Simulation summary

V₆WMo₂ in Fmmm
functional: r²SCAN
calculated E_g: 0.0 eV